Computed values

compound  symmetry  case  theory  remark  result
tetragonal TiPtNiZn  I-4m2  -  r2SCAN+rVV10  doubtful: it includes the strain energy of another functional's geometry  formation energy -0.68 eV/atom
rhombohedral RbGdTeSe  R3m  -  r2SCAN+rVV10  -  formation energy -1.81 eV/atom
(001) tetragonal La₂RuRh₃P₄ surface  P-4m2  terminated by P over RuRh  r²SCAN  -  electron work function 4.86 eV
Cs3GaSe3  P21/c  -  r2SCAN+rVV10  -  electron effective mass at 10° from the c axis 0.32 m0; effective mass of electrons at an angle of 10° to the normal of the (100) plane 0.33 m0; electron effective mass along b 0.35 m0